Computed values

r2SCAN meta-GGA gives RbLiS (space group P213, No. 198) a volume of the conventional unit cell (12 atoms) of 300.2 Å³ and a volume per atom of 25.02 Å³.
DFT-LDA gives 2H-CuAlO2 (space group P63/mmc, No. 194) a volume of the conventional unit cell of 76.75 Å³ and a number of formula units Z of 2.